DFT results

C2Si (P3m1, no. 156) was studied in DFT (PBEsol), where its volume of the unit cell (Z = 2) equals 53.44 Å³.